DFT results

K3Au3Ga (C2/m); DFT (r2SCAN); magnetization M 0.00 μ_B/atom
Au2Mg3Sn (No. 123), (100) facet, outermost layer 2 Au (out of Au2Sn), subsurface 3 Mg; DFT (r2SCAN); work function φ 4.48 eV